First-principles data

formula & space group & functional & result \\
\hline
Cr$_{3}$RhAs$_{4}$ & P2/m & r²SCAN & ΔE$_{hull}$ 44 meV per atom; E$_{coh}$ per atom 3.82 eV/atom; DOS at E$_{F}$ 0.40 per eV per atom; bare Sommerfeld coefficient 7.44 mJ/(mol K²); ρ 6.98 g/cm3 \\
Sr$_{2}$CaMg$_{3}$ & P4/mmm & r²SCAN & ΔE$_{hull}$ 38 meV per atom; E$_{coh}$ per atom 1.86 eV/atom; DOS at E$_{F}$ 0.87 per eV per atom; bare Sommerfeld coefficient 12.30 mJ/(mol K²); ρ 2.27 g/cm3 \\
Ni$_{9}$AlAs$_{2}$ & P4/mmm & r²SCAN & ΔE$_{hull}$ 41 meV per atom; E$_{coh}$ per atom 4.51 eV/atom; DOS at E$_{F}$ 0.46 per eV per atom; bare Sommerfeld coefficient 13.0 mJ/(mol K²); ρ 8.81 g/cm3 \\
MgMoPd$_{6}$ & P4/mmm & r²SCAN & ΔE$_{hull}$ 5 meV per atom; E$_{coh}$ per atom 4.28 eV/atom; DOS at E$_{F}$ 0.34 per eV per atom; bare Sommerfeld coefficient 6.40 mJ/(mol K²); ρ 10.5 g/cm3 \\
EuPt2InSi & P4/nmm & r²SCAN & ΔE$_{hull}$ 0.0 meV per atom; E$_{coh}$ per atom 5.12 eV/atom; DOS at E$_{F}$ 0.73 per eV per atom; bare Sommerfeld coefficient 8.60 mJ/(mol K²); ρ 11.42 g/cm3; DFT+SOC formation energy -0.978 eV/atom \\
SrPd$_{4}$Ga$_{2}$Al & R-3m & r²SCAN & ΔE$_{hull}$ 113 meV per atom; E$_{coh}$ per atom 4.16 eV/atom; DOS at E$_{F}$ 0.46 per eV per atom; bare Sommerfeld coefficient 8.72 mJ/(mol K²); ρ 7.81 g/cm3 \\
YScInGa & P4mm & r²SCAN & ΔE$_{hull}$ 86 meV per atom; E$_{coh}$ per atom 3.93 eV/atom; DOS at E$_{F}$ 0.55 per eV per atom; bare Sommerfeld coefficient 5.16 mJ/(mol K²); ρ 5.88 g/cm3 \\
Ca3Au2Zn4 & C2/m & r²SCAN & ΔE$_{hull}$ 30 meV per atom; E$_{coh}$ per atom 2.62 eV/atom; DOS at E$_{F}$ 0.55 per eV per atom; bare Sommerfeld coefficient 11.70 mJ/(mol K²); ρ 6.58 g/cm3; DFT+SOC formation energy -0.526 eV/atom \\